Formula, Symmetry, Theory, Result
BaAg₂Bi₂, P4/nmm, r2SCAN+rVV10, plasma frequency 4.00 eV; rms Fermi velocity 7.58 ×10⁵ m/s; resistivity times mean free path 25.1 ×10⁻¹⁶ Ω m²; lowest plasma frequency 1.62 eV; highest plasma frequency 4.76 eV; resistivity times mean free path along best axis 18.1 ×10⁻¹⁶ Ω m²
MgTiRhZn, F4̄3m, r2SCAN meta-GGA, plasma frequency 4.17 eV; rms Fermi velocity 3.78 ×10⁵ m/s; resistivity times mean free path 10.8 ×10⁻¹⁶ Ω m²